Computed values

Calculations on RbPaWO6 (Imma) with DFT (r2SCAN) yield an EFG tensor eigenvalue Vzz for W of 10.3 ×10²¹ V/m² and a W-site field-gradient asymmetry parameter of 0.08.
With r²SCAN+rVV10, we obtain for TlICl (I4/mmm) an EFG tensor eigenvalue Vzz for Cl of 4.42 ×10²¹ V/m², a Cl-site field-gradient asymmetry parameter of 0.00, a Cl NQCC (absolute value) of 8.74 MHz and a max. NQR freq. (Cl) of 4.37 MHz.